Compound	Symmetry	Functional	Wavelength at the reflectance minimum [nm]	Reflectivity at the dip [%]
tantalum copper phosphide (Ta$_4$CuP)	P4/mcc, #124	r²SCAN	670	54
La-Pt-Ga compound La$_2$Pt$_3$Ga$_2$	Cmcm, #63	r²SCAN	520	39
La-Cu compound La$_5$Cu	P4/mmm, #123	r²SCAN	610	62
titanium vanadium antimonide (TiVSb)	I4/mmm, #139	r²SCAN	440	39
calcium copper silicide (CaCuSi)	P6$_3$/mmc, #194	r²SCAN	700	55
Th$_5$AsS$_4$	Immm, #71	r²SCAN	410	14
ordered Mg$_{0.5}$Zn$_{0.5}$PdAl	P-3m1, #164	r²SCAN	600	59
Sr-La-Sn compound SrLaSn$_2$	P4/mmm, #123	r²SCAN	500	48
Hf-Ir-Zn-Ga compound HfIr$_4$Zn$_2$Ga	P4/mmm, #123	r²SCAN	620	44
ZrCo4Rh	F-43m	r²SCAN	510	54
strontium manganese arsenide (SrMnAs$_2$)	P4/nmm, #129	r²SCAN	490	30
Sc-Pd-Cu compound Sc$_2$Pd$_3$Cu$_4$	C2/m, #12	r²SCAN	700	44
strontium gallium germanide (SrGaGe)	P3m1, #156	r²SCAN	440	38
Y-Rh-Zn compound Y$_2$RhZn	P4/mmm, #123	r²SCAN	540	41
Mg-Zr-Zn compound MgZrZn$_2$	P4/mmm, #123	r²SCAN	710	45
Y-Sc-Au compound Y$_2$ScAu	Imm2, #44	r²SCAN	600	46